DFT results

formula, symmetry, method, result
URhGe2, Immm, r2SCAN, conventional cell volume (32 atoms) 614.4 Å³; volume per atom 19.20 Å³
FeMo7S16, "P-6m2, No. 187", vdW-DF3-opt2, cell volume V (Z = 1) 423.4 Å³
D022 NbPd3, I4/mmm, r2SCAN, volume of the unit cell (Z = 2) 122.4 Å³; volume per atom 15.30 Å³
Ag3Cu, "Pmm2, No. 25", LDA, volume of the conventional unit cell (Z = 1) 59.71 Å³
LaYbSeS2, "Cmc2_1, No. 36", r2SCAN, unit-cell volume 493.8 Å³; number of atoms in the cell 20
Li8SiO6, "P6_3cm, No. 185", MACE-MPA-0 (machine-learned potential), volume of the conventional unit cell (30 atoms) 281.3 Å³
FrCsPtH2, "P4/nmm, No. 129", PBEsol, conventional cell volume 254.2 Å³; number of atoms in the cell 10
LaHCl2, "P6_3/mmc, No. 194", optB88-vdW, volume of the unit cell (8 atoms) 180.5 Å³
CdZnS2, R3m, PBE, volume of the unit cell (hexagonal axes) 275.4 Å³; number of atoms in the cell 12
Au8Cd3, "C2/m, No. 12", r2SCAN, volume of the conventional unit cell 398.0 Å³; number of atoms in the cell 22
Ag2HgSnS2TeSe, P1, PBEsol, volume of the unit cell 213.3 Å³; number of formula units Z 1; volume per atom 26.66 Å³
InAsO4, "I4_1/a, No. 88", r²SCANh, unit cell volume 258.4 Å³; number of atoms in the cell 24